Simulation summary

Task: estimate the PET-MAD-S 1.6 (machine-learned potential) result for Hf3Ti5Zn2 (space group Amm2, orthorhombic).
Answer: shear sound speed (polycrystalline) 1.925 km s⁻¹ and ΘD (elastic) 245.2 K

Task: estimate the r2SCAN+U shifted to the HSE06 gap result for FeCmO3 (space group Pnma, orthorhombic).
Answer: E_onset (direct absorption, α = 1/μm) 3.67 eV, calculated absorption edge offset above Eg 0.01 eV, E_onset (direct absorption, α = 10/μm) 3.79 eV, optical absorption coefficient for vertical transitions at a wavelength of 589 nm 0.00 per μm and limiting efficiency of a 0.5-micrometre-thick solar cell based on the direct absorption spectrum 0.6 %

Task: estimate the r²SCAN result for Ta3TiRh4 (space group I4/mmm) (remark: without LO-TO splitting).
Answer: top zone-centre optical mode 255 cm-1

Q: What does r²SCAN give for F6SiSr (space group R-3, rhombohedral)?
A: The calculated direct band gap is 8.67 eV.

Task: estimate the HSE06+SOC result for free holes in AgInS2 (space group R-3m, rhombohedral).
Answer: Seebeck coefficient at 600 K and a carrier concentration of 1e+18 cm⁻³ 742 uV/K, Seebeck coefficient at 600 K and a carrier concentration of 1e+19 cm⁻³ 546 uV/K, Seebeck coefficient at 600 K and a carrier concentration of 1e+20 cm⁻³ 348 uV/K and Seebeck coefficient at 600 K and a carrier concentration of 1e+21 cm⁻³ 158 uV/K

Q: What does r2SCAN+rVV10 give for CsEr6CI12 (space group R-3)?
A: The rms atomic displacement of cesium per Cartesian direction at 0 K is 0.058 Å, the rms atomic displacement of erbium per Cartesian direction at 0 K is 0.036 Å, the rms atomic displacement of carbon per Cartesian direction at 0 K is 0.078 Å and the rms atomic displacement of iodine per Cartesian direction at 0 K is 0.045 Å.

Q: What does r2SCAN+rVV10 give for HgI6In2K2 (space group P-1, triclinic)?
A: The average Bader volume per K atom is 23.3 Å^3, the average Bader volume per Hg atom is 38.1 Å^3, the average Bader volume per In atom is 25.2 Å^3 and the average Bader volume per I atom is 54.2 Å^3.

Q: What does r2SCAN+D3(BJ) give for F4Ge (space group I-43m, cubic) (P = 1 GPa)?
A: The median energy of optical excitations is 14.20 eV.

Task: estimate the r²SCAN result for the (210) face of NbPdSi (space group Pnma, orthorhombic) (terminated by Si over Nb).
Answer: electron work function 4.7 eV

Q: What does r2SCAN+rVV10 give for Tl(0001) on Hf-ended HfB2(0001) (aluminium diboride structure)?
A: The ideal work of separation is 2.26 J m-2, the work of adhesion (capped at twice the metal surface energy) is 0.94 J m-2, the contact angle is 0 ° and the interfacial spacing d is 2.57 Å.

Q: What does r²SCAN give for GePdSc2 (space group P2_1/m, monoclinic)?
A: The imaginary part of the interband dielectric function at 0.5 eV is 32, the imaginary part of the interband dielectric function at 0.75 eV is 36, the imaginary part of the interband dielectric function at 1 eV is 42, the imaginary part of the interband dielectric function at 1.25 eV is 33, the imaginary part of the interband dielectric function at 1.5 eV is 27 and the imaginary part of the interband dielectric function at 2 eV is 19.

Task: estimate the r2SCAN-L result for CaF6Sn (space group Fm-3m, cubic).
Answer: mean atomic volume 19 Å³/atom

Q: What does r2SCAN+rVV10 give for As2SSe2 (space group C2/m, monoclinic)?
A: The E(VB) − E(VB−1) is 0.25 eV.

Q: What does r²SCAN give for Rh2MnAl (space group Fm-3m)?
A: The plasma frequency is 4.15 eV, the rms electron group velocity at EF is 4.40 ×10⁵ m/s and the λ × ρ0 is 13.5 ×10⁻¹⁶ Ω m².

Task: estimate the r2SCAN with HSE06 band edges result for a Si-for-B substitution in YAB (Al3B4O12Y) (9e site at (0.56, 0, 0.5), most favorable growth conditions for the defect) (remark: further charges may be stable).
Answer: formation energy for EF in the middle of the band gap 1.24 eV

Q: What does r2SCAN+rVV10 give for AgGeLa3Te7 (space group P6_3, hexagonal) (absolute temperature 300 K)?
A: The cubic anharmonicity of the forces at classical thermal amplitudes as a percentage of the harmonic term is 19, the four-phonon scattering as a percentage of all scattering of heat-carrying phonons is 6 and the percentage of lattice thermal conductivity from wave-like tunnelling is 14.

Q: What does HSE give for K2Au2SnS4 (space group P-1) (on the r2SCAN+rVV10 structure)?
A: The calculated bandgap energy is 2.7 eV.
As measured, it has a band gap of 2.75 eV (triclinic).

Task: estimate the r2SCAN+U result for VO2 (space group P4/ncc).
Answer: per cent change in a-axis length for a unit-cell volume change of 1 per cent 0.45 and linear strain along c (%) per 1% increase in volume 0.11

Task: estimate the r²SCAN result for OSc3 (space group R-3c, rhombohedral) (remark: metallic, and in good metals electrons carry most of the heat).
Answer: electronic thermal conductivity from the Wiedemann–Franz law at 300 K 7.6 W/m·K, B/G 2.18, speed of sound (longitudinal) 6.51 km s⁻¹, transverse sound velocity 3.47 km s⁻¹, Debye sound velocity vD 3.88 km s⁻¹, Debye temperature TD 443 K and theoretical minimum κL 1.1 W/m·K

Task: estimate the BEEF-vdW result for Ag12BiPSn2 (space group I4/mmm, tetragonal) (remark: doubtful: it includes the strain energy of another functional's geometry).
Answer: ΔEf 0.1 eV per atom

Task: estimate the optB88-vdW result for P2Se5 (space group Fdd2) (remark: doubtful).
Answer: reciprocal of the direction-averaged inverse hole effective mass 2.110 m_e

Task: estimate the r²SCAN result for Mg4Sn3 (space group Immm, orthorhombic).
Answer: real dielectric function ε1(633 nm) -3.3 and ε″(633 nm) 26

Task: estimate the r²SCAN result for Co2La (space group P6/mmm, hexagonal).
Answer: PDOS(EF) of lanthanum 5d orbitals per eV per atom of La 0.19, PDOS(EF) of lanthanum 4f orbitals per eV per atom of La 0.024 and PDOS(EF) of cobalt 3d orbitals per eV per atom of Co 0.24

Task: estimate the PBEsol+DMFT result for MoO6TaV (space group P4_2nm, tetragonal) (remark: not the ground state).
Answer: highest long-lived on-site d-electron moment in the paramagnetic (PM) phase 0.746 μ_B, largest instantaneous d-shell magnetic moment 1.740 μ_B and mass enhancement m*/m 1.792